| Formula | Space group | Case | Theory | Remark | Result | observed |
|---|---|---|---|---|---|---|
| KGeF3 | - | (100) thin film, thickness ≈ 14 Å, indices referred to the ordered cell, Na substituted for the outermost K | HSE06 | - | conduction band minimum below the vacuum level 2.21 eV | - |
| hexagonal CdSe(10-10)/monazite-type LaVO4(001), lattice match 2 | - | - | r2SCAN+rVV10 with HSE06 band edges | - | hole barrier from the film into the substrate 2.89 eV; electron barrier from the substrate into the film -0.771 eV | - |
| Ag2BeSnSe4 | No. 121 | vacant silver site (Va(Ag)) | HSE06 | - | charge-state transition level (0/−) referenced to the VBM 0.05 eV; charge-state transition level (0/−) under the CBM 0.67 eV | - |
| ordered ReS0.5Se0.5Te | No. 156 | - | r2SCAN+rVV10 | - | volume per atom 22.2 Å3/atom | - |
| CaScNpO6 | No. 163 | - | r2SCAN + SOC | - | magnitude of the valence-band spin splitting 0.00 meV; valence-band spin-splitting coefficient α 0.00 eV Å; spin splitting ΔCB 0.00 meV; coefficient α of the linear-in-k spin splitting in the conduction band 0.00 eV Å | - |
| SmPtGe2 | No. 71 | - | r²SCAN | - | formation energy per atom -0.97 eV per atom | - |
| magnesite (magnesium carbonate) | - | - | r2SCAN+rVV10 | - | mass density 3.05 g cm⁻³; energy above the convex hull of competing phases -178 meV/atom; E_coh 5.87 eV per atom | density 2958 kg/m³, or 2.958 g/cm³ (293 K), cohesive energy 2707.7 kJ/mol (298 K) |
| Ga8As7P | F-43m | - | r²SCAN | - | low-frequency dielectric constant 13.2 | - |
| Ba4GaSbO8 | No. 65 | - | r²SCAN | - | rms atomic displacement of barium per Cartesian direction at 298 K 0.080 Å; rms atomic displacement of gallium per Cartesian direction at 298 K 0.077 Å; rms atomic displacement of antimony per Cartesian direction at 298 K 0.059 Å; rms atomic displacement of oxygen per Cartesian direction at 298 K 0.090 Å | - |
| phase III potassium nitrate | - | conduction-band electrons | r2SCAN + SOC | - | maximum S²σ/τ at room temperature 7.9 ×10¹⁰ W/(m K² s); maximum S²σ/τ at 600 K 18 ×10¹⁰ W/(m K² s); maximum S²σ/τ at 900 K 23 ×10¹⁰ W/(m K² s) | - |
| Ti10CrSb5 | No. 97 | - | r²SCAN | - | bandgap calculated with spin–orbit coupling (SOC) 0.00 eV | - |
| HfNbCoSi2 | No. 12 | - | r²SCAN | - | fractional change in magnetic moment per fractional change in volume 3.51; bulk modulus (K) 188 GPa | - |
| Ga7As6P | No. 119 | - | r²SCAN | - | volume per atom 22.4 Å3/atom | - |
| monoclinic V6C5 | No. 12 | - | r²SCAN | - | incompressibility 248 GPa | - |
| Cs3Cd2F7 | I4/mmm | - | optB86b-vdW | - | volume per atom 19.9 Å3/atom | - |
| RbAlBr4 | No. 62 | - | r2SCAN+rVV10 | - | conduction-band density-of-states effective mass 0.37 m₀; CB effective density of states at room temperature 5.7e+18 per cm³; spacing of the two lowest CBs 0.44 eV; mh 3.4 m₀; density-of-states mass md* for holes 7.6 m₀; 300 K effective density of valence-band states NV 5.3e+20 per cm³ | - |
| BaMg5In2 | No. 71 | - | r²SCAN | - | mean atoms-in-molecules (AIM) basin volume for Ba 31.7 Å^3; mean atoms-in-molecules (AIM) basin volume for Mg 14.5 Å^3; mean atoms-in-molecules (AIM) basin volume for In 59.0 Å^3 | - |
| Ta5Mn4Ni | No. 123 | ε_biax = +1% in the (001) plane | r²SCAN | - | volume per atom 14.3 Å3/atom | - |
| Mg5Ag6Ga | No. 71 | - | r²SCAN | - | formation energy per atom -0.18 eV per atom | - |
| Sc3N2 | No. 166 | - | HSE06 | - | largest sphere-integrated Sc moment magnitude 0.11 μB | - |
| Cs2KYNb2O8 | No. 156 | - | r²SCAN | doubtful: the cell and its end members may not have kept one structure | K3YNb2O8–Cs3YNb2O8 mixing energy (P-3m1 endmembers as reference) 1.182 meV/atom | - |
| KLu(SO4)2 | R-3 | - | r²SCAN | - | conduction-band density-of-states effective mass 0.51 m₀; CB effective density of states at room temperature 9e+18 per cm³; spacing of the two lowest CBs 0.60 eV; mh 6.2 m₀; density-of-states mass md* for holes 11 m₀; 300 K effective density of valence-band states NV 9.7e+20 per cm³ | - |
| Li2CaSiO4 (lithium calcium silicate) | No. 121 | - | Boltzmann equation in r2SCAN | - | ratio of coherence conductivity κc to total lattice thermal conductivity κL at room temperature (BTE with the r2SCAN functional) 4.60 %; ratio of maximum to minimum directional lattice thermal conductivity at room temperature from the Boltzmann transport equation with the r2SCAN functional 1.54; smallest principal value of the lattice thermal conductivity tensor at room temperature calculated with the r²SCAN functional 5.83 W/m-K; average relative linewidth ⟨Γ/ω⟩ at room temperature from the r2SCAN phonon Boltzmann equation 1.70 %; directionally averaged lattice thermal conductivity κL at room temperature from the r2SCAN phonon BTE 7.93 W/m-K | - |
| Fe3InSn5 | P6/mmm | 119Sn Mössbauer spectrum | r²SCAN | - | ⟨δ⟩ relative to CaSnO3 or SnO2 2.25 mm/s | - |
| Mg3Ga | Pm-3m | - | PBEsol | - | c44 26.88 GPa; Hill-averaged Poisson ratio 0.273; longitudinal wave velocity of the polycrystalline aggregate 5.095 km s⁻¹; shear sound speed (polycrystalline) 2.846 km s⁻¹; elastic Debye temperature θD 347.3 K | - |
| LaAg3Al | No. 107 | - | r²SCAN | metallic, and in good metals electrons carry most of the heat | K/G 5.65; compressional wave velocity 3.54 km s⁻¹; transverse elastic wave velocity vt 1.34 km s⁻¹; mean sound velocity vm 1.52 km s⁻¹; ΘD 161 K; minimum lattice thermal conductivity κ_min 0.44 W/m-K | - |
| AuCu/amorphous HfO2 | - | - | r2SCAN with HSE06 band edges | a learned potential made the glass; doubtful | Schottky barrier height for holes 3.48 eV | - |
| SrYON | Pbcm | - | r²SCAN | - | avg. Bader charge (Sr) 1.51 e; avg. Bader charge (Y) 1.99 e; avg. Bader charge (O) -1.52 e; avg. Bader charge (N) -1.98 e | - |
| tetragonal Sr4As2O(101)/rhombohedral ZnSnF6(01-12) | - | - | r2SCAN+rVV10 with HSE06 band edges | - | hole barrier from the film into the substrate 5.82 eV; electron barrier from the substrate into the film 1.24 eV | - |
| Na(H3PO4)(HSO4) | P21 | holes | r2SCAN + SOC | The holes are so heavy that they may hop rather than move in bands, which the calculation assumes | maximum S²σ/τ at room temperature 6.2 ×10¹⁰ W/(m K² s); maximum S²σ/τ at 600 K 6.0 ×10¹⁰ W/(m K² s); maximum S²σ/τ at 900 K 5.6 ×10¹⁰ W/(m K² s) | - |
| Bi2CuO4 | I4cm | - | r²SCAN | - | antiferromagnetic ordering temperature 104 K; magnetic transition temperature from mean-field theory (MFT) 161 K; asymptotic Curie temperature -131 K; magnon bandwidth W 100 meV; max. magnon speed 61 km s⁻¹; spin-wave velocity along the slowest direction 9.1 km s⁻¹ | Bi2CuO4 (P4/ncc): Néel temperature 44 K |
| Ca2Ti3O8 | No. 12 | conduction-band electrons | r2SCAN + SOC | - | Seebeck coefficient at room temperature and a carrier concentration of 1e+18 cm⁻³ -672 uV/K; Seebeck coefficient at room temperature and a carrier concentration of 1e+19 cm⁻³ -475 uV/K; Seebeck coefficient at room temperature and a carrier concentration of 1e+20 cm⁻³ -283 uV/K; Seebeck coefficient at room temperature and a carrier concentration of 1e+21 cm⁻³ -119 uV/K | - |